Calculated properties

GeWO$_{4}$ (C2/c, no. 15) by r2SCAN+U shifted to the HSE06 gap => refractive index n along [010] at λ = 589 nm 2.42, n(589 nm) nearly ⊥ ab 2.71, refractive index at 589 nm in a direction 5° from the a axis 3.04
MgCo$_{2}$Ga$_{3}$ (Cmcm, no. 63) by r2SCAN meta-GGA => density of electronic states at ε$_{F}$ 0.51 per eV per atom
film of K(100) on LiOH(001) by r2SCAN+rVV10 => shortest nearest-neighbour distance across the interface 2.63 Å, interfacial dipole 1.45 eV
ZrSe$_{2}$S (P2$_{1}$/m, no. 11), holes by HSE06 + spin-orbit coupling => thermoelectric power at 600 K and a carrier density of 1e+18 cm⁻³ 731 μV K⁻¹, thermoelectric power at 600 K and a carrier density of 1e+19 cm⁻³ 532 μV K⁻¹, thermoelectric power at 600 K and a carrier density of 1e+20 cm⁻³ 335 μV K⁻¹, thermoelectric power at 600 K and a carrier density of 1e+21 cm⁻³ 147 μV K⁻¹
CrB-type NbB (Cmcm) by phonons alone in r2SCAN, at 300 K => electron mean free path λ at 300 K (r2SCAN, with any SOC correction) 16.2 nm, intrinsic (phonon-limited) resistivity ρ$_{e}$-ph at T = 300 K (r²SCAN plus SOC correction, if any) 9.65 micro-ohm cm
Pd$_{2}$AgAu (I4/mmm, no. 139) by HSE06 hybrid DFT => calculated E$_{gap}$ 0.00 eV
SrBi2Ta2O9 (Cmc21), (100) surface, ending in O over Bi by r2SCAN+rVV10 => surface formation energy 0.29 J/m²
Sr$_{3}$Co$_{2}$TaO$_{9}$ (C2, no. 5) by r2SCAN+U => fractional change in magnetic moment per fractional change in volume 0.40, bulk modulus under hydrostatic loading 143 GPa
SrThBr$_{6}$ (Pmma, no. 51) by r2SCAN+rVV10 => CBM effective mass 13.00 m_0
Cs$_{2}$Li$_{2}$PuO$_{6}$ (R$\bar{3}$m, no. 166) by r2SCAN meta-GGA => formation enthalpy -2.06 eV/atom
Sr$_{2}$ZrTiO$_{6}$ (C2/m, no. 12) by SOGGA11 => formation enthalpy -2.76 eV/atom
Ti$_{3}$CrB$_{4}$ (Pm, no. 6) by r2SCAN meta-GGA => spontaneous magnetization 0.076 T, spin polarisation at the Fermi level -15 %
scheelite-type LuCrO$_{4}$ by r2SCAN+U => net magnetic moment μ 0.00 μB/atom
Li$_{3}$SrMnN$_{3}$ (R$\bar{3}$, no. 148) by r2SCAN meta-GGA => lithium electric field gradient (V$_{zz}$) 0.11 ×10²¹ V/m², electric field gradient asymmetry η at the lithium nucleus 0.81, size of the Li NMR quadrupolar coupling C$_{Q}$ 0.106 MHz, frequency of the uppermost Li NQR line 0.059 MHz, strontium electric field gradient (V$_{zz}$) -5.04 ×10²¹ V/m², electric field gradient asymmetry η at the strontium nucleus 0.00
Ca$_{5}$MnN$_{5}$ (Pbcm, no. 57) by r2SCAN meta-GGA => electron effective mass along c 1.2 m_0, a-axis electron effective mass 2.2 m_0, electron mass parallel to the b-axis 6.6 m_0
LuTiO$_{3}$ (Cc, no. 9) by r2SCAN+U => calculated density 7.36 g cm⁻³